Calculated properties

PBEsol run on PbZnAg₂Te₄ in No. 121, at 3 GPa finished: mean atomic volume = 30 Å3/atom
SevenNet-l3i5 (machine-learned potential) run on MoNbTi₆C₄ in No. 160 finished: lowest Γ-point phonon frequency excluding acoustic modes (imaginary reported as negative) = 171.8 cm-1